DFT results

| Formula | Space group | Method | Result |
|---|---|---|---|
| Al₅CuNi₂ | Imm2, orthorhombic | r²SCAN | volume of the unit cell 209.7 Å³; number of atoms in the cell 16 |
| NiMoTiHf | F-43m, cubic | PET-OMat-S (machine-learned potential) | volume of the unit cell 253.0 Å³; number of formula units Z 4 |
| TiCuAl | P3m1 | LDA | volume of the unit cell (Z = 1) 41.70 Å³ |
| Au₆Cu₂TiZr₃ | I4mm, tetragonal | r²SCAN | volume of the unit cell 421.3 Å³; number of formula units Z 2 |